Q: What does LDA give for fluorite-type cobalt disilicide?
A: The volume of the unit cell is 146.7 Å³ and the number of formula units Z is 4.

Task: estimate the GGA-PBEsol result for RhTi7 (space group Fm-3m).
Answer: unit-cell volume 513.2 Å³ and number of atoms in the cell 32

Task: estimate the vdW-DF-cx result for orthorhombic HgPb2SeTe2 (space group Imm2).
Answer: unit cell volume 364.3 Å³ and number of atoms in the cell 12

Q: What does r²SCAN give for monoclinic Pd7Sb2Sr3 (space group P2/m)?
A: The unit-cell volume (Z = 1) is 271.3 Å³ and the volume per atom is 22.61 Å³.

Task: estimate the revPBE result for CoCuAl (space group I4mm).
Answer: cell volume V (6 atoms) 73.64 Å³ and volume per atom 12.27 Å³

Q: What does HSE give for orthorhombic Ag2Ba (space group Cmmm)?
A: The conventional cell volume (Z = 2) is 184.9 Å³.

Q: What does PET-OMat-S (machine-learned potential) give for FeSi (space group Pm-3m)?
A: The unit-cell volume is 20.92 Å³ and the number of formula units Z is 1.

Task: estimate the GGA-PBEsol result for tetragonal CuY2Zn (space group P4/mmm).
Answer: cell volume V (Z = 1) 83.70 Å³

Task: estimate the MACE-MPA-0 (machine-learned potential) result for hexagonal Co3Pt2Re3 (space group P-6m2).
Answer: volume of the unit cell (8 atoms) 108.1 Å³

Task: estimate the r²SCAN result for orthorhombic Nb3P4Ta (space group Pmm2).
Answer: conventional cell volume 127.0 Å³ and number of formula units Z 1

Task: estimate the SevenNet-l3i5 (machine-learned potential) result for monoclinic B3FeNi3 (space group Cc).
Answer: unit cell volume (28 atoms) 241.1 Å³

Q: What does GGA-PBEsol give for CaGa4 (space group Fmmm)?
A: The volume of the unit cell is 392.2 Å³ and the number of atoms in the cell is 20.